{"compound": "Cs3NdBi2Te6", "space_group": "C2/m", "method": "r²SCAN+rVV10", "V/N [Å^3/atom]": 40.8}
{"compound": "Al2SbAs", "space_group": "I-42d", "system": "holes", "method": "HSE06+SOC", "maximum power factor divided by relaxation time at 300 K [×10¹⁰ W/(m K² s)]": 7.2, "maximum power factor divided by relaxation time at 600 K [×10¹⁰ W/(m K² s)]": 26, "maximum power factor divided by relaxation time at 900 K [×10¹⁰ W/(m K² s)]": 50}
{"compound": "LuV2O6", "space_group": "P-1", "method": "r²SCAN+U", "elastic stiffness constant C44 [GPa]": 80.0, "elastic stiffness constant C55 [GPa]": 67.2, "elastic stiffness constant C66 [GPa]": 81.6, "elastic stiffness constant C14 [GPa]": 13.7, "elastic stiffness constant C15 [GPa]": 3.1, "elastic stiffness constant C16 [GPa]": 5.2}
{"compound": "Tl2Cu2Zr3S8", "space_group": "C2/m", "method": "r2SCAN", "conduction-band effective mass [m_0]": 0.86}